First-principles data

HfMo₂VC₄ in #139
functional: GGA-PBEsol
lowest Γ-point phonon frequency excluding acoustic modes (imaginary reported as negative): 139.7 1/cm

amorphous silicon lanthanum barium oxide (La/(Si+La+Ba) = 0.15, Ba/(Si+La+Ba) = 0.12)
functional: r²SCAN
remark: a learned potential made the glass
static relative permittivity: 8.255

tetragonal MgF₂
functional: r2SCAN, Reuss's bound at 300 K
bulk elastic modulus: 99 GPa
lab value: bulk modulus 102 GPa (298 K)

TlBiS₂ in #166, S_Tl defect, at the chemical potential limit most favorable to the defect
functional: r2SCAN+rVV10 with HSE06 band edges
remark: further charges may be stable
formation energy at the VBM for charge state +3: 1.46 eV
formation energy at the VBM for charge state +2: 1.30 eV
formation energy at the VBM for charge state +1: 0.89 eV
formation energy at the VBM for charge state 0: 1.72 eV

ordered Ga₀.₄Al₀.₆N in #139
functional: GGA-PBEsol
remark: without LO-TO splitting
highest Γ-point phonon frequency: 763 1/cm

BaYAuTe₂S in #63
functional: r2SCAN+rVV10
calculated minimum direct band gap with spin-orbit coupling: 1.16 eV

CaZrIr₂(110) surface in #123, 9.1-Å-thick slab
functional: LDA
work function φ: 3.52 eV

SrMg₄Si₂ in #136
functional: r²SCAN
bulk elastic modulus: 51 GPa

Hf₆Sn₂As in #189
functional: HISS+SOC
calculated energy band gap: 0.00 eV

Ni3Ge in I4/mmm
functional: r²SCAN
Ni 3d partial density of states at the Fermi level per eV per Ni atom: 0.58
Ge 4s partial density of states at the Fermi level per eV per Ge atom: 0.036
Ge 4p partial density of states at the Fermi level per eV per Ge atom: 0.22

VRhGe in F-43m
functional: GGA-PBEsol
remark: without LO-TO splitting
highest Γ-point phonon frequency: 259 1/cm

La₃YO₈ in #8
functional: GGA-PBEsol
lowest Γ-point phonon frequency excluding acoustic modes (imaginary reported as negative): 105.1 1/cm
average high-frequency dielectric constant: 4.452
polarization-averaged long-wavelength refractive index: 2.110

C₂₀H₂₄F₆N₆O₂Si in #2
functional: r2SCAN+rVV10
average volume per atom: 8.7 Å3/atom

Cu₂HfTe₃ in #12, uniaxial strain ∥ [100]: -3.6%, transverse dimensions constant
functional: BEEF-vdW
calculated energy band gap: 0.27 eV

Ti₂MnGe₂ in #127
functional: r²SCAN
V_zz(Ti): -0.92 ×10²¹ V/m²
EFG asymmetry parameter η at the Ti site: 0.72
absolute value of the nuclear quadrupole coupling constant of titanium: 5.52 MHz
Ti NQR frequency ν_NQR (highest line): 1.12 MHz
V_zz(Mn): -0.32 ×10²¹ V/m²
EFG asymmetry parameter η at the Mn site: 0.00

SrPtSb in #187
functional: PBEsol + spin-orbit coupling
ω_p (E ∥ a): 5.3 eV
plasma frequency ω_p along c: 3.0 eV

amorphous tantalum silicon oxide (Ta₀.₇₇Si₀.₂₃O₂.₃₈₅)
functional: r²SCAN
remark: a learned potential made the glass
static relative permittivity: 14.046

TcO(SO₄) in #15
functional: r²SCAN
avg. Bader vol. (Tc): 11.0 Å^3
avg. Bader vol. (S): 3.4 Å^3
avg. Bader vol. (O): 14.3 Å^3

La6PtSb2 in P-62m
functional: r2SCAN+rVV10
La 5d partial density of states at the Fermi level per eV per La atom: 0.80
La 4f partial density of states at the Fermi level per eV per La atom: 0.080
Pt 5d partial density of states at the Fermi level per eV per Pt atom: 0.098
Sb 5s partial density of states at the Fermi level per eV per Sb atom: 0.014
Sb 5p partial density of states at the Fermi level per eV per Sb atom: 0.12

TiW₃O₈ in #186
functional: r2SCAN+U
net magnetic moment μ: 0.00 Bohr magnetons per atom

Nb₄GaSi in #124
functional: r²SCAN
bulk elastic modulus: 188 GPa

CoMnO₄ in #12
functional: r2SCAN+U+rVV10
elastic constant C11: 57.9 GPa
elastic constant C12: 39.4 GPa
elastic constant C13: 72.0 GPa
elastic constant C22: 360 GPa
elastic constant C23: 61.2 GPa
elastic constant C33: 231 GPa

Sr2EuSbO6 in R-3
functional: r²SCAN
valence-band effective DOS at 300 K: 2.3e+20 cm^-3
E(VB) − E(VB−1) in the spin channel of the valence-band maximum: 0.00 eV
absolute energy difference between the majority- and minority-spin VBMs: 0.82 eV

Sr2MnPd4As3 in P-4m2
functional: r²SCAN
avg. Bader vol. (Sr): 18.1 Å^3
avg. Bader vol. (Mn): 14.4 Å^3
avg. Bader vol. (Pd): 20.9 Å^3
avg. Bader vol. (As): 21.4 Å^3